Simulation summary

Formula & Space group & Functional & Result \\
\hline
monoclinic CsLuF₄ & P2₁/c & DFT-r2SCAN & electronic dielectric constant 2.18; wavenumber of the lowest optical phonon at the Γ point 15 1/cm; frequency of the highest optical mode at the Γ point (LO–TO splitting included) 557 1/cm \\
orthorhombic sodium orthophosphate & Pmn2₁ & DFT-r2SCAN & electronic dielectric constant 2.18 \\
monoclinic Na₂NbWO₅N & Pc & DFT-r2SCAN & electronic dielectric constant 5.42; wavenumber of the lowest optical phonon at the Γ point 71 1/cm; frequency of the highest optical mode at the Γ point (LO–TO splitting included) 1099 1/cm; total width of the hyperbolic bands 598 1/cm; frequency of the softest polar mode 71 1/cm \\
rhombohedral KF₃ & R3̄m & DFT-HSE06 & electronic dielectric constant 2.38; wavenumber of the lowest optical phonon at the Γ point 97 1/cm; frequency of the highest optical mode at the Γ point (LO–TO splitting included) 649 1/cm \\